First-principles data

With r2SCAN meta-GGA, we obtain for Sr₂MgAu₄In₃ in P4̄m2 a ħω_p of 4.69 eV, a r.m.s. Fermi speed of 6.25 ×10⁵ m/s, an interconnect figure of merit ρλ of 15.0 ×10⁻¹⁶ Ω m², an ω_p,min of 4.09 eV, an ω_p,max of 4.96 eV and a ρλ along the most favorable axis of 13.0 ×10⁻¹⁶ Ω m².
Calculations on Ta₂MoFe₆ in I4₁/amd (double counting: fixed, bands: pbesol, kelvin: 600) with PBEsol+DMFT at 600 K with a fixed double counting yield a proportion of states on the magnetic ions at the poorer edge of the DMFT band gap, defined as 0 if the gap is absent or set by a broad band of 0.00 %.
With r2SCAN meta-GGA, we obtain for Mn₃Cr(PO₄)₆ in R3 a saturation magnetization of 0.087 T.
Calculations on Zn₃MnO₄ in Pmn2₁ with r²SCAN+U yield a modulus of elasticity in shear of 36.3 GPa, an elastic modulus (E) of 100 GPa, a Poisson's ratio σ of 0.38, a D_calc of 5.35 g/cm^3, a bulk modulus of 142 GPa and a Ranganathan–Ostoja-Starzewski anisotropy index of 0.06.
Calculations on free holes in Zn₂Ta₂O₇ in C2/c with r²SCAN with spin–orbit coupling yield a peak τ-scaled power factor σS²/τ at 300 K of 11 ×10¹⁰ W/(m K² s), a peak τ-scaled power factor σS²/τ at 600 K of 20 ×10¹⁰ W/(m K² s) and a peak τ-scaled power factor σS²/τ at 900 K of 21 ×10¹⁰ W/(m K² s).
With r²SCAN with spin–orbit coupling, we obtain for conduction electrons in Sr₂ZnPN in P2₁/m (remark: The undoped crystal's own electrons and holes change the coefficient by 10 μV/K or more up to 10¹⁸ per cm³ at 900 K, and the second set's often at heavier doping and lower temperature too. Those values hang on the gap, and on giving electrons and holes the same relaxation time. r2SCAN usually makes a gap too narrow. HSE06 gives these bands a gap of 1.69 eV) a thermopower at 900 K for a doping level of 1e+18 cm⁻³ of -674 μV/K, a thermopower at 900 K for a doping level of 1e+19 cm⁻³ of -520 μV/K, a thermopower at 900 K for a doping level of 1e+20 cm⁻³ of -324 μV/K and a thermopower at 900 K for a doping level of 1e+21 cm⁻³ of -137 μV/K.
Calculations on K₂Zn₃O₄ in C2/c with r2SCAN meta-GGA yield a dimensionless Fröhlich coupling strength for electrons of 1.78, a polaron binding energy for electrons of 91 meV, an electron polaron effective mass of 0.46 mₑ, a dimensionless Fröhlich hole–phonon coupling constant of 4.78, a polaron binding energy for holes of 256 meV and a polaron-renormalised hole mass of 9.2 mₑ.
With HSE06 hybrid DFT, we obtain for Y2CoPtB in P4/mmm (-1.5% biaxial strain in the (110) plane) (remark: without LO-TO splitting) a maximum zone-center phonon frequency (no LO-TO splitting) of 766 cm^-1.
With r²SCAN+U, we obtain for NaLi₂CeI₆ in R3 an abs(m_spin) on Ce (SOC) of 1.02 μ_B and a net spin moment with SOC of 0.99 μB per formula unit.
With r²SCAN+rVV10 with HSE06 band edges, we obtain for As substituting for Mo in 2H-molybdenum(IV) sulfide in P6₃/mmc (defect formation energy minimized over growth conditions) an E_f(q = 0, E_F = E_VBM) of 3.18 eV, an E_f(q = -1, E_F = E_VBM) of 3.55 eV and an E_f(q = -2, E_F = E_VBM) of 4.92 eV.
With r²SCAN+rVV10, we obtain for CH₇F₅N₆O₂S in P1̄ an electron effective mass at 16° from [11̄1] of 12 mₑ, an electron effective mass at 13° from [11̄1̄] of 13 mₑ and an electron effective mass at 20° from [111] of 17 mₑ.
With r2SCAN meta-GGA, we obtain for NiIr₅Ga₆ in P2/m a ρ × λ (worst axis) of 22.4 ×10⁻¹⁶ Ω m².